DFT results

Al3 Ni4 Zr1 (R$\bar{3}$m) by DFT (r2SCAN) => energy above the convex hull 65 meV/atom, cohesive energy per atom 4.98 eV atom⁻¹, density of states at the Fermi level 0.57 per eV per atom, bare Sommerfeld coefficient 10.72 mJ/(mol K²), mass per unit volume 6.41 g/cm3
As1 Cl6 Cu2 (C2/c) by r²SCAN+U+rVV10 => energy above the convex hull 91 meV/atom, density of states at the Fermi level 0.36 per eV per atom, bare Sommerfeld coefficient 7.56 mJ/(mol K²), mass per unit volume 3.22 g/cm3
Nb1 Pd1 Ti2 (P4/mmm) by DFT (r2SCAN) => energy above the convex hull 59 meV/atom, cohesive energy per atom 5.26 eV atom⁻¹, density of states at the Fermi level 0.97 per eV per atom, bare Sommerfeld coefficient 9.12 mJ/(mol K²), mass per unit volume 7.57 g/cm3
Ge2 Ir1 La1 (Cmcm) by DFT (r2SCAN) => energy above the convex hull 0.0 meV/atom, cohesive energy per atom 5.60 eV atom⁻¹, density of states at the Fermi level 0.45 per eV per atom, bare Sommerfeld coefficient 4.24 mJ/(mol K²), mass per unit volume 9.48 g/cm3, formation energy with SOC -0.890 eV atom⁻¹
Ag2 Ga2 La1 (I4/mmm) by DFT (r2SCAN) => energy above the convex hull 33 meV/atom, cohesive energy per atom 3.53 eV atom⁻¹, density of states at the Fermi level 0.47 per eV per atom, bare Sommerfeld coefficient 5.55 mJ/(mol K²), mass per unit volume 7.79 g/cm3
Au1 La1 Sr1 (Cmcm) by DFT (r2SCAN) => energy above the convex hull 96 meV/atom, cohesive energy per atom 3.57 eV atom⁻¹, density of states at the Fermi level 0.93 per eV per atom, bare Sommerfeld coefficient 6.60 mJ/(mol K²), mass per unit volume 7.34 g/cm3, formation energy with SOC -0.519 eV atom⁻¹
Cr1 Ir1 Mo1 Ni1 (Pmmm) by DFT (r2SCAN) => energy above the convex hull 79 meV/atom, cohesive energy per atom 5.32 eV atom⁻¹, density of states at the Fermi level 0.50 per eV per atom, bare Sommerfeld coefficient 4.72 mJ/(mol K²), mass per unit volume 12.64 g/cm3, formation energy with SOC -0.096 eV atom⁻¹
As1 Ni1 P1 (P2$_1$3) by DFT (r2SCAN) => energy above the convex hull 32 meV/atom, cohesive energy per atom 3.96 eV atom⁻¹, density of states at the Fermi level 0.14 per eV per atom, bare Sommerfeld coefficient 1.02 mJ/(mol K²), mass per unit volume 6.24 g/cm3
HfTi3C2S2 (P3m1) by DFT (r2SCAN) => energy above the convex hull 15 meV/atom, cohesive energy per atom 6.62 eV atom⁻¹, density of states at the Fermi level 0.20 per eV per atom, bare Sommerfeld coefficient 3.84 mJ/(mol K²), mass per unit volume 6.51 g/cm3, formation energy with SOC -1.427 eV atom⁻¹
Pt2 Y1 Zn9 (I4$_1$/amd) by DFT (r2SCAN) => energy above the convex hull 22 meV/atom, cohesive energy per atom 2.84 eV atom⁻¹, density of states at the Fermi level 0.43 per eV per atom, bare Sommerfeld coefficient 12.1 mJ/(mol K²), mass per unit volume 9.49 g/cm3, formation energy with SOC -0.437 eV atom⁻¹
Am2 Au1 Pd3 Si4 (P$\bar{4}$m2) by DFT (r2SCAN) => energy above the convex hull 0.0 meV/atom, cohesive energy per atom 4.65 eV atom⁻¹, density of states at the Fermi level 0.61 per eV per atom, bare Sommerfeld coefficient 14.4 mJ/(mol K²), mass per unit volume 10.38 g/cm3, formation energy with SOC -0.767 eV atom⁻¹
Mg3ZrFe8 (R3m) by DFT (r2SCAN) => energy above the convex hull 112 meV/atom, cohesive energy per atom 3.96 eV atom⁻¹, density of states at the Fermi level 0.75 per eV per atom, bare Sommerfeld coefficient 21.4 mJ/(mol K²), mass per unit volume 5.84 g/cm3
Ag1 Al7 Ca2 (P4mm) by DFT (r2SCAN) => energy above the convex hull 0.0 meV/atom, cohesive energy per atom 3.50 eV atom⁻¹, density of states at the Fermi level 0.23 per eV per atom, bare Sommerfeld coefficient 5.4 mJ/(mol K²), mass per unit volume 3.04 g/cm3
Bi5 La8 Te1 (I$\bar{4}$) by r²SCAN+rVV10 => energy above the convex hull 44 meV/atom, cohesive energy per atom 4.70 eV atom⁻¹, density of states at the Fermi level 0.97 per eV per atom, bare Sommerfeld coefficient 31.9 mJ/(mol K²), mass per unit volume 8.05 g/cm3, formation energy with SOC -1.175 eV atom⁻¹
Al7 Ga1 La2 (P4mm) by DFT (r2SCAN) => energy above the convex hull 3 meV/atom, cohesive energy per atom 4.01 eV atom⁻¹, density of states at the Fermi level 0.49 per eV per atom, bare Sommerfeld coefficient 11.6 mJ/(mol K²), mass per unit volume 4.25 g/cm3
C1 Sb6 Ti10 (P$\bar{3}$1m) by DFT (r2SCAN) => energy above the convex hull 0.0 meV/atom, cohesive energy per atom 4.75 eV atom⁻¹, density of states at the Fermi level 0.56 per eV per atom, bare Sommerfeld coefficient 22.3 mJ/(mol K²), mass per unit volume 6.77 g/cm3, formation energy with SOC -0.648 eV atom⁻¹
NiPd6Ga (Cmmm) by DFT (r2SCAN) => energy above the convex hull 44 meV/atom, cohesive energy per atom 4.24 eV atom⁻¹, density of states at the Fermi level 0.61 per eV per atom, bare Sommerfeld coefficient 11.44 mJ/(mol K²), mass per unit volume 11 g/cm3
Mg14ZnAl (P4/mmm) by DFT (r2SCAN) => energy above the convex hull 33 meV/atom, cohesive energy per atom 1.80 eV atom⁻¹, density of states at the Fermi level 0.36 per eV per atom, bare Sommerfeld coefficient 13.4 mJ/(mol K²), mass per unit volume 2.09 g/cm3
Nd2 Re3 Si5 (P4/mnc) by DFT (r2SCAN) (remark: 4f levels left out) => energy above the convex hull 0.0 meV/atom, density of states at the Fermi level 0.36 per eV per atom, bare Sommerfeld coefficient 8.5 mJ/(mol K²), mass per unit volume 9.49 g/cm3, formation energy with SOC -0.582 eV atom⁻¹
Hf1 Mn2 Nb1 (P4/mmm) by DFT (r2SCAN) => energy above the convex hull 129 meV/atom, cohesive energy per atom 4.83 eV atom⁻¹, density of states at the Fermi level 0.52 per eV per atom, bare Sommerfeld coefficient 4.88 mJ/(mol K²), mass per unit volume 9.30 g/cm3, formation energy with SOC -0.018 eV atom⁻¹
Ca8Rh2Cu (Cm) by DFT (r2SCAN) => energy above the convex hull 77 meV/atom, cohesive energy per atom 3.03 eV atom⁻¹, density of states at the Fermi level 0.53 per eV per atom, bare Sommerfeld coefficient 13.8 mJ/(mol K²), mass per unit volume 2.97 g/cm3
Co1 Pt1 Sc3 (P$\bar{1}$) by DFT (r2SCAN) => energy above the convex hull 115 meV/atom, cohesive energy per atom 5.13 eV atom⁻¹, density of states at the Fermi level 0.64 per eV per atom, bare Sommerfeld coefficient 7.50 mJ/(mol K²), mass per unit volume 7.03 g/cm3, formation energy with SOC -0.627 eV atom⁻¹
Bi2 Ca1 Cu2 O8 Sr2 (I4/mmm) by r²SCAN+rVV10 => energy above the convex hull 83 meV/atom, cohesive energy per atom 4.70 eV atom⁻¹, density of states at the Fermi level 0.11 per eV per atom, bare Sommerfeld coefficient 4.1 mJ/(mol K²), mass per unit volume 6.94 g/cm3, formation energy with SOC -1.846 eV atom⁻¹; vs experimental value: density 6.4 g/cm³ (2212)
Au1 Ba4 Se3 (Pmmm) by r²SCAN+rVV10 => energy above the convex hull 83 meV/atom, cohesive energy per atom 4.50 eV atom⁻¹, density of states at the Fermi level 0.52 per eV per atom, bare Sommerfeld coefficient 9.76 mJ/(mol K²), mass per unit volume 5.64 g/cm3, formation energy with SOC -1.902 eV atom⁻¹
Mo3Al8 (C2/m) by DFT (r2SCAN) => energy above the convex hull 0.0 meV/atom, cohesive energy per atom 4.52 eV atom⁻¹, density of states at the Fermi level 0.04 per eV per atom, bare Sommerfeld coefficient 1.0 mJ/(mol K²), mass per unit volume 5.10 g/cm3; vs experimental value: density 5.049 g/cm³ (monoclinic, phase stable above 1403 K, X-ray)
In3 Sr2 (Cmce) by DFT (r2SCAN) => energy above the convex hull 83 meV/atom, cohesive energy per atom 2.67 eV atom⁻¹, density of states at the Fermi level 0.50 per eV per atom, bare Sommerfeld coefficient 5.90 mJ/(mol K²), mass per unit volume 5.30 g/cm3
Ge1 Li4 Pb1 Pt2 (P$\bar{4}$m2) by DFT (r2SCAN) => energy above the convex hull 5 meV/atom, cohesive energy per atom 3.64 eV atom⁻¹, density of states at the Fermi level 0.34 per eV per atom, bare Sommerfeld coefficient 6.40 mJ/(mol K²), mass per unit volume 9.56 g/cm3, formation energy with SOC -0.575 eV atom⁻¹
Co1 Fe6 Pt12 (R$\bar{3}$) by DFT (r2SCAN) => energy above the convex hull 51 meV/atom, cohesive energy per atom 5.57 eV atom⁻¹, density of states at the Fermi level 0.69 per eV per atom, bare Sommerfeld coefficient 31.0 mJ/(mol K²), mass per unit volume 16.64 g/cm3, formation energy with SOC -0.240 eV atom⁻¹
As1 Co1 O1 Sm1 (P4/nmm) by DFT (r2SCAN) => energy above the convex hull 0.0 meV/atom, density of states at the Fermi level 0.23 per eV per atom, bare Sommerfeld coefficient 2.20 mJ/(mol K²), mass per unit volume 7.78 g/cm3, net moment of the non-4f electrons 0.57 μB per formula unit
Al9 Ca1 Ru2 (P6/mmm) by DFT (r2SCAN) => energy above the convex hull 90 meV/atom, cohesive energy per atom 4.35 eV atom⁻¹, density of states at the Fermi level 0.23 per eV per atom, bare Sommerfeld coefficient 6.4 mJ/(mol K²), mass per unit volume 3.94 g/cm3
Se1 Te4 Y5 (I4/mmm) by r²SCAN+rVV10 => energy above the convex hull 48 meV/atom, cohesive energy per atom 5.08 eV atom⁻¹, density of states at the Fermi level 0.45 per eV per atom, bare Sommerfeld coefficient 10.7 mJ/(mol K²), mass per unit volume 6.14 g/cm3, formation energy with SOC -1.631 eV atom⁻¹
Pd1 Sb1 Sr1 (I4$_1$md) by r²SCAN+rVV10 => energy above the convex hull 0.0 meV/atom, cohesive energy per atom 4.06 eV atom⁻¹, density of states at the Fermi level 0.37 per eV per atom, bare Sommerfeld coefficient 2.64 mJ/(mol K²), mass per unit volume 6.54 g/cm3, formation energy with SOC -1.000 eV atom⁻¹